With SevenNet-0 (machine-learned potential), we obtain for KReCl₄F₂ (I4/mmm) a volume of the conventional unit cell (Z = 2) of 559.3 Å³.